PET-OMAD-S (machine-learned potential) run on Na3BiSe4 (I-43m) finished: cell volume (16 atoms) = 405.6 Å³
DFT-r2SCAN run on CoPd7 (I4/mmm) finished: unit cell volume = 233.6 Å³, number of formula units Z = 2